First-principles data

| formula | symmetry | functional | result |
|---|---|---|---|
| orthorhombic NiPd14Sb | Amm2 | r2SCAN meta-GGA | E_hull 41 meV atom⁻¹; crystal binding energy relative to isolated atoms 4.12 eV atom⁻¹; D(E_F) 1.08 per eV per atom; bare Sommerfeld coefficient 40.8 mJ/(mol K²); mass density 11.52 g cm⁻³; formation energy per atom including spin-orbit coupling -0.083 eV atom⁻¹ |
| monoclinic TiCrSi4 | P2 | r2SCAN meta-GGA | E_hull 71 meV atom⁻¹; crystal binding energy relative to isolated atoms 4.81 eV atom⁻¹; D(E_F) 0.33 per eV per atom; bare Sommerfeld coefficient 4.68 mJ/(mol K²); mass density 4.58 g cm⁻³ |
| SrCaRhZn | R3m | r2SCAN+rVV10 | E_hull 30 meV atom⁻¹; crystal binding energy relative to isolated atoms 3.26 eV atom⁻¹; D(E_F) 0.75 per eV per atom; bare Sommerfeld coefficient 7.08 mJ/(mol K²); mass density 4.15 g cm⁻³ |
| orthorhombic La6Pd2Ga | Immm | r2SCAN meta-GGA | E_hull 44 meV atom⁻¹; crystal binding energy relative to isolated atoms 4.36 eV atom⁻¹; D(E_F) 0.92 per eV per atom; bare Sommerfeld coefficient 19.53 mJ/(mol K²); mass density 6.78 g cm⁻³ |
| tetragonal Nb2CuSb3 | P-4m2 | r2SCAN meta-GGA | E_hull 60 meV atom⁻¹; crystal binding energy relative to isolated atoms 4.28 eV atom⁻¹; D(E_F) 0.55 per eV per atom; bare Sommerfeld coefficient 7.74 mJ/(mol K²); mass density 8.58 g cm⁻³; formation energy per atom including spin-orbit coupling -0.217 eV atom⁻¹ |
| Nb3Ni3Rh2 | Pmmm | r2SCAN meta-GGA | E_hull 75 meV atom⁻¹; crystal binding energy relative to isolated atoms 5.81 eV atom⁻¹; D(E_F) 0.81 per eV per atom; bare Sommerfeld coefficient 15.20 mJ/(mol K²); mass density 9.83 g cm⁻³ |
| monoclinic Mg2Pd4Pt3 | C2/m | r2SCAN meta-GGA | E_hull 36 meV atom⁻¹; crystal binding energy relative to isolated atoms 4.55 eV atom⁻¹; D(E_F) 0.82 per eV per atom; bare Sommerfeld coefficient 17.46 mJ/(mol K²); mass density 12.83 g cm⁻³; formation energy per atom including spin-orbit coupling -0.448 eV atom⁻¹ |
| triclinic Ti3Ta2Mo | P-1 | r2SCAN meta-GGA | E_hull 78 meV atom⁻¹; crystal binding energy relative to isolated atoms 5.93 eV atom⁻¹; D(E_F) 1.28 per eV per atom; bare Sommerfeld coefficient 18.06 mJ/(mol K²); mass density 9.76 g cm⁻³; formation energy per atom including spin-orbit coupling -0.005 eV atom⁻¹ |